Compound	Space group	Theory	Magnetization M [μ_B/atom]
BaInLiP2	C2/m	PBE	0.00
Ba2LuTaO6	Fm-3m	HSE06	0.00
CaIn2P2	P-3m1	r2SCAN	0.00
PdS6Ta2	C2/m	PBE	0.00